DFT results

F₁₂P₂Se₃Tl₂ (space group P-1, no. 2) by r2SCAN+rVV10 → unit-cell volume (Z = 2) 669.6 Å³
Li2BaPbF6 (space group Fm-3m) by DFT-r2SCAN → unit-cell volume (40 atoms) 483.6 Å³
MgZnSi (space group F-43m) by DFT-HSE06 → unit-cell volume (12 atoms) 226.7 Å³
Ti-Cu-Sn compound Ti₂CuSn (space group Cmmm, no. 65) by DFT-r2SCAN → unit-cell volume (8 atoms) 134.0 Å³
sodium uranium sulfide NaUS₄ (space group R-3m, no. 166) by DFT-HSE06 → unit-cell volume (hexagonal axes) 416.5 Å³, number of formula units Z 3
manganese palladium platinum oxide MnPd₂PtO₆ (space group Cmmm, no. 65) by DFT-r2SCAN → unit-cell volume 224.7 Å³, number of formula units Z 2
MgScZrN3 (space group C2/m) by DFT-r2SCAN → unit-cell volume (Z = 4) 274.6 Å³, volume per atom 11.44 Å³
wurtzite indium nitride by GFN1-xTB (tight binding) → unit-cell volume (Z = 2) 69.65 Å³